DFT results

r2SCAN+rVV10 with HSE06 band edges run on F-43m cadmium sulfide (110) with a F-43m cadmium telluride (110) overlayer finished: ΔE_v (CdTe relative to CdS) = 0.864 eV, ΔE_c (CdTe relative to CdS) = 0.0455 eV; vs experiment: the interface of CdTe with CdS: valence band offset 0.94 eV (in size), conduction band offset 0.03 eV (CdTe's edge is the higher, approximate, actual solar-cell interface)
r2SCAN+rVV10 with HSE06 band edges run on F-43m gallium arsenide (110) with a Fm-3m potassium hexafluorosilicate (110) overlayer finished: ΔE_v (K2SiF6 relative to GaAs) = -6.11 eV, ΔE_c (K2SiF6 relative to GaAs) = 2.79 eV
r2SCAN+rVV10 with HSE06 band edges run on Fd-3m silicon (100) with a Pnnm osmium diphosphide (010) overlayer, fit 3 finished: ΔE_v (OsP2 relative to Si) = -1.07 eV, ΔE_c (OsP2 relative to Si) = -0.806 eV
r2SCAN+rVV10 with HSE06 band edges run on R-3c ferric oxide (01-12) with a Pna21 magnesium germanium nitride (010) overlayer finished: ΔE_v (MgGeN2 relative to Fe2O3) = -0.0857 eV, ΔE_c (MgGeN2 relative to Fe2O3) = 0.637 eV
r2SCAN+rVV10 with HSE06 band edges run on F-43m gallium arsenide (110) with a R-3m thallium antimony telluride (10-11) overlayer, fit 3 finished: ΔE_v (TlSbTe2 relative to GaAs) = 0.442 eV, ΔE_c (TlSbTe2 relative to GaAs) = -0.753 eV
r2SCAN+rVV10 with HSE06 band edges run on Fm-3m SrSe(100) on F-43m DyNiSb(100) (remark: 4f levels left out) finished: ΔE_v (SrSe relative to DyNiSb) = -2.54 eV, ΔE_c (SrSe relative to DyNiSb) = -0.0285 eV
r2SCAN+rVV10 with HSE06 band edges run on Fm-3m RbBr(110) on I-42d CuGaTe2(110) finished: ΔE_v (RbBr relative to CuGaTe2) = -3.35 eV, ΔE_c (RbBr relative to CuGaTe2) = 0.811 eV
r2SCAN+rVV10 with HSE06 band edges run on R-3m boron (01-12) with a R-3m SrZrN2 (10-14) overlayer finished: ΔE_v (SrZrN2 relative to B) = -0.87 eV, ΔE_c (SrZrN2 relative to B) = -1.77 eV